Computed values

[r²SCAN] SrAgSe2O6 (C2/c), 300 K: phonon frequency at 50% of cumulative κ_lat (grain size 100 nm) = 50 cm^-1, phonon frequency at 90% of cumulative κ_lat (grain size 100 nm) = 141 cm^-1
[r²SCAN] AlLa3O6 (Cmc2_1), 300 K: phonon frequency at 50% of cumulative κ_lat (grain size 100 nm) = 61 cm^-1, phonon frequency at 90% of cumulative κ_lat (grain size 100 nm) = 321 cm^-1
[r2SCAN+U] VNaF4 (P2_1/c), 300 K: phonon frequency at 50% of cumulative κ_lat (grain size 100 nm) = 68 cm^-1, phonon frequency at 90% of cumulative κ_lat (grain size 100 nm) = 388 cm^-1
[r2SCAN+rVV10] AgGaSnS4 (I-4), at 300 K: phonon frequency at 50% of cumulative κ_lat (grain size 100 nm) = 39 cm^-1, phonon frequency at 90% of cumulative κ_lat (grain size 100 nm) = 86 cm^-1
[r²SCAN] Cu2BaO4 (I4_1/a), 300 K: phonon frequency at 50% of cumulative κ_lat (grain size 100 nm) = 66 cm^-1, phonon frequency at 90% of cumulative κ_lat (grain size 100 nm) = 204 cm^-1
[r2SCAN+U] double perovskite PtCoLa2O6, 600 K: phonon frequency at 50% of cumulative κ_lat (grain size 100 nm) = 61 cm^-1, phonon frequency at 90% of cumulative κ_lat (grain size 100 nm) = 227 cm^-1
[r²SCAN] MgSiAsP (I2_12_12_1), 300 K: phonon frequency at 50% of cumulative κ_lat (grain size 100 nm) = 79 cm^-1, phonon frequency at 90% of cumulative κ_lat (grain size 100 nm) = 195 cm^-1
[r²SCAN] PdMg2F8 (C2/m), 300 K: phonon frequency at 50% of cumulative κ_lat (grain size 100 nm) = 82 cm^-1, phonon frequency at 90% of cumulative κ_lat (grain size 100 nm) = 251 cm^-1
[r2SCAN+rVV10] In2ZnTeS3 (P2/m), 300 K: phonon frequency at 50% of cumulative κ_lat (grain size 100 nm) = 44 cm^-1, phonon frequency at 90% of cumulative κ_lat (grain size 100 nm) = 95 cm^-1
[r²SCAN] CdSiN2 (I-42d), 600 K: phonon frequency at 50% of cumulative κ_lat (grain size 100 nm) = 86 cm^-1, phonon frequency at 90% of cumulative κ_lat (grain size 100 nm) = 444 cm^-1
[r²SCAN] MnGaCr4S8 (F-43m), at 300 K: phonon frequency at 50% of cumulative κ_lat (grain size 100 nm) = 77 cm^-1, phonon frequency at 90% of cumulative κ_lat (grain size 100 nm) = 191 cm^-1
[r2SCAN+rVV10] CrSe2 (R3m), 300 K: phonon frequency at 50% of cumulative κ_lat (grain size 100 nm) = 81 cm^-1, phonon frequency at 90% of cumulative κ_lat (grain size 100 nm) = 125 cm^-1
[r2SCAN+U] Fe3Ba2O8 (P-1), 300 K: phonon frequency at 50% of cumulative κ_lat (grain size 100 nm) = 62 cm^-1, phonon frequency at 90% of cumulative κ_lat (grain size 100 nm) = 404 cm^-1
[r²SCAN] Zr2MgO5 (Cmcm), 600 K: phonon frequency at 50% of cumulative κ_lat (grain size 100 nm) = 84 cm^-1, phonon frequency at 90% of cumulative κ_lat (grain size 100 nm) = 360 cm^-1
[r²SCAN] BaGeV2O8 (P-3), 300 K: phonon frequency at 50% of cumulative κ_lat (grain size 100 nm) = 97 cm^-1, phonon frequency at 90% of cumulative κ_lat (grain size 100 nm) = 368 cm^-1
[r²SCAN] IrF4 (Fdd2), 600 K: phonon frequency at 50% of cumulative κ_lat (grain size 100 nm) = 43 cm^-1, phonon frequency at 90% of cumulative κ_lat (grain size 100 nm) = 112 cm^-1
[r2SCAN+rVV10] YBiSe3 (R3m), at 600 K: phonon frequency at 50% of cumulative κ_lat (grain size 100 nm) = 42 cm^-1, phonon frequency at 90% of cumulative κ_lat (grain size 100 nm) = 92 cm^-1
[r²SCAN] TaO(AsO4) (P4/n), at 600 K: phonon frequency at 50% of cumulative κ_lat (grain size 100 nm) = 87 cm^-1, phonon frequency at 90% of cumulative κ_lat (grain size 100 nm) = 438 cm^-1
[r2SCAN+rVV10] Ba4OI6 (P6_3mc), 300 K: phonon frequency at 50% of cumulative κ_lat (grain size 100 nm) = 24 cm^-1, phonon frequency at 90% of cumulative κ_lat (grain size 100 nm) = 88 cm^-1
[r²SCAN] Sc4In2O9 (P-3c1), at 600 K: phonon frequency at 50% of cumulative κ_lat (grain size 100 nm) = 78 cm^-1, phonon frequency at 90% of cumulative κ_lat (grain size 100 nm) = 221 cm^-1
[r2SCAN+rVV10] Ca2MgAs2 (Cmc21), at 600 K: phonon frequency at 50% of cumulative κ_lat (grain size 100 nm) = 63 cm^-1, phonon frequency at 90% of cumulative κ_lat (grain size 100 nm) = 135 cm^-1
[r²SCAN] La4Si2O7S3 (I4_1/amd), 300 K: phonon frequency at 50% of cumulative κ_lat (grain size 100 nm) = 52 cm^-1, phonon frequency at 90% of cumulative κ_lat (grain size 100 nm) = 181 cm^-1
[r²SCAN] ordered ZnTe0.2Se0.8 (I-4m2), 300 K: phonon frequency at 50% of cumulative κ_lat (grain size 100 nm) = 61 cm^-1, phonon frequency at 90% of cumulative κ_lat (grain size 100 nm) = 118 cm^-1
[r2SCAN+rVV10] Sr2Ag2SbP (P-6m2), at 300 K: phonon frequency at 50% of cumulative κ_lat (grain size 100 nm) = 53 cm^-1, phonon frequency at 90% of cumulative κ_lat (grain size 100 nm) = 145 cm^-1
[r²SCAN] RuK2Cs2O4 (C2/m), 300 K: phonon frequency at 50% of cumulative κ_lat (grain size 100 nm) = 41 cm^-1, phonon frequency at 90% of cumulative κ_lat (grain size 100 nm) = 223 cm^-1
[r²SCAN] RuCuF6 (P-1), 300 K: phonon frequency at 50% of cumulative κ_lat (grain size 100 nm) = 69 cm^-1, phonon frequency at 90% of cumulative κ_lat (grain size 100 nm) = 214 cm^-1
[r²SCAN] RuP3 (P-1), at 300 K: phonon frequency at 50% of cumulative κ_lat (grain size 100 nm) = 128 cm^-1, phonon frequency at 90% of cumulative κ_lat (grain size 100 nm) = 237 cm^-1
[r²SCAN] Co2Ge (Pnma), 300 K: phonon frequency at 50% of cumulative κ_lat (grain size 100 nm) = 101 cm^-1, phonon frequency at 90% of cumulative κ_lat (grain size 100 nm) = 221 cm^-1
[r2SCAN+U] Ca3MgMnO6 (R-3c), at 600 K: phonon frequency at 50% of cumulative κ_lat (grain size 100 nm) = 115 cm^-1, phonon frequency at 90% of cumulative κ_lat (grain size 100 nm) = 380 cm^-1
[r²SCAN] AlNiDy3S7 (P6_3), 300 K: phonon frequency at 50% of cumulative κ_lat (grain size 100 nm) = 44 cm^-1, phonon frequency at 90% of cumulative κ_lat (grain size 100 nm) = 110 cm^-1
[r²SCAN] half-Heusler ScNiSb (F-43m), at 300 K: phonon frequency at 50% of cumulative κ_lat (grain size 100 nm) = 100 cm^-1, phonon frequency at 90% of cumulative κ_lat (grain size 100 nm) = 148 cm^-1
[r²SCAN] Rh2CaO4 (Pnma), 300 K: phonon frequency at 50% of cumulative κ_lat (grain size 100 nm) = 124 cm^-1, phonon frequency at 90% of cumulative κ_lat (grain size 100 nm) = 264 cm^-1